Calculated properties

Compound	Space group	Method	Result
HfCu6Al intermetallic	#25	r2SCAN	interband imaginary permittivity ε″ at 3 eV 16; interband imaginary permittivity ε″ at 5 eV 8.3
LiIr3	Imm2	r2SCAN	interband imaginary permittivity ε″ at 3 eV 23; interband imaginary permittivity ε″ at 5 eV 7.6
hafnium niobium silicide (HfNbSi)	#62	r2SCAN	interband imaginary permittivity ε″ at 0.5 eV 52; interband imaginary permittivity ε″ at 0.75 eV 46; interband imaginary permittivity ε″ at 1 eV 35; interband imaginary permittivity ε″ at 1.25 eV 32; interband imaginary permittivity ε″ at 1.5 eV 25; interband imaginary permittivity ε″ at 2 eV 21
HoPdTl intermetallic	#189	r2SCAN	interband imaginary permittivity ε″ at 3 eV 17; interband imaginary permittivity ε″ at 5 eV 6.5
silver platinum oxide (AgPtO3)	#227	r2SCAN	interband imaginary permittivity ε″ at 3 eV 6.6; interband imaginary permittivity ε″ at 5 eV 8.7
Nb2Ni3Ga	P63/mmc	r2SCAN	interband imaginary permittivity ε″ at 3 eV 16; interband imaginary permittivity ε″ at 5 eV 8.2
BaCa2Zn6 intermetallic	#191	r2SCAN	interband imaginary permittivity ε″ at 0.5 eV 89; interband imaginary permittivity ε″ at 0.75 eV 43; interband imaginary permittivity ε″ at 1 eV 29; interband imaginary permittivity ε″ at 1.25 eV 22; interband imaginary permittivity ε″ at 1.5 eV 17; interband imaginary permittivity ε″ at 2 eV 6.8
Sr3Ag2Bi4 intermetallic	#12	r2SCAN+rVV10	interband imaginary permittivity ε″ at 0.5 eV 42; interband imaginary permittivity ε″ at 0.75 eV 36; interband imaginary permittivity ε″ at 1 eV 27; interband imaginary permittivity ε″ at 1.25 eV 19; interband imaginary permittivity ε″ at 1.5 eV 12; interband imaginary permittivity ε″ at 2 eV 11
Cr4MnAl intermetallic	#123	r2SCAN	interband imaginary permittivity ε″ at 0.5 eV 29; interband imaginary permittivity ε″ at 0.75 eV 19; interband imaginary permittivity ε″ at 1 eV 18; interband imaginary permittivity ε″ at 1.25 eV 20; interband imaginary permittivity ε″ at 1.5 eV 24; interband imaginary permittivity ε″ at 2 eV 19
ScHf2Sn	Cmcm	r2SCAN	interband imaginary permittivity ε″ at 3 eV 12; interband imaginary permittivity ε″ at 5 eV 8.5
TiTa3Ir4 intermetallic	#123	r2SCAN	interband imaginary permittivity ε″ at 3 eV 27; interband imaginary permittivity ε″ at 5 eV 15
Zr3CoZn intermetallic	#12	r2SCAN	interband imaginary permittivity ε″ at 0.5 eV 85; interband imaginary permittivity ε″ at 0.75 eV 62; interband imaginary permittivity ε″ at 1 eV 46; interband imaginary permittivity ε″ at 1.25 eV 38; interband imaginary permittivity ε″ at 1.5 eV 34; interband imaginary permittivity ε″ at 2 eV 23
Zr6MoZn5 intermetallic	#65	r2SCAN	interband imaginary permittivity ε″ at 0.5 eV 47; interband imaginary permittivity ε″ at 0.75 eV 33; interband imaginary permittivity ε″ at 1 eV 30; interband imaginary permittivity ε″ at 1.25 eV 28; interband imaginary permittivity ε″ at 1.5 eV 25; interband imaginary permittivity ε″ at 2 eV 26
AgZn2GaAl intermetallic	#11	r2SCAN	interband imaginary permittivity ε″ at 0.5 eV 89; interband imaginary permittivity ε″ at 0.75 eV 58; interband imaginary permittivity ε″ at 1 eV 46; interband imaginary permittivity ε″ at 1.25 eV 43; interband imaginary permittivity ε″ at 1.5 eV 40; interband imaginary permittivity ε″ at 2 eV 32
UTcNi2 intermetallic	#123	r2SCAN	interband imaginary permittivity ε″ at 3 eV 34; interband imaginary permittivity ε″ at 5 eV 14
Zr6CoGe2	P-62m	r2SCAN	interband imaginary permittivity ε″ at 0.5 eV 75; interband imaginary permittivity ε″ at 0.75 eV 46; interband imaginary permittivity ε″ at 1 eV 32; interband imaginary permittivity ε″ at 1.25 eV 31; interband imaginary permittivity ε″ at 1.5 eV 27; interband imaginary permittivity ε″ at 2 eV 17
Sc3Rh3Ga8 intermetallic	#71	r2SCAN	interband imaginary permittivity ε″ at 0.5 eV 67; interband imaginary permittivity ε″ at 0.75 eV 50; interband imaginary permittivity ε″ at 1 eV 38; interband imaginary permittivity ε″ at 1.25 eV 24; interband imaginary permittivity ε″ at 1.5 eV 25; interband imaginary permittivity ε″ at 2 eV 21
Sr2Ir3InSn4 intermetallic	#115	r2SCAN	interband imaginary permittivity ε″ at 3 eV 7.8; interband imaginary permittivity ε″ at 5 eV 7.0
Y2ScMg intermetallic	#44	r2SCAN	interband imaginary permittivity ε″ at 3 eV 8.8; interband imaginary permittivity ε″ at 5 eV 4.5
CuAu3 intermetallic	#139	r2SCAN	interband imaginary permittivity ε″ at 0.5 eV 112; interband imaginary permittivity ε″ at 0.75 eV 23; interband imaginary permittivity ε″ at 1 eV 8.0; interband imaginary permittivity ε″ at 1.25 eV 3.8; interband imaginary permittivity ε″ at 1.5 eV 2.1; interband imaginary permittivity ε″ at 2 eV 6.0
La2ZnGa4Al3	P-4m2	r2SCAN	interband imaginary permittivity ε″ at 3 eV 20; interband imaginary permittivity ε″ at 5 eV 6.6
MgZrRh2 intermetallic	#225	r2SCAN	interband imaginary permittivity ε″ at 3 eV 11; interband imaginary permittivity ε″ at 5 eV 12
YAgAl intermetallic	#62	r2SCAN	interband imaginary permittivity ε″ at 3 eV 8.1; interband imaginary permittivity ε″ at 5 eV 7.2
Y2MgCu2 intermetallic	#15	r2SCAN	interband imaginary permittivity ε″ at 3 eV 5.6; interband imaginary permittivity ε″ at 5 eV 4.2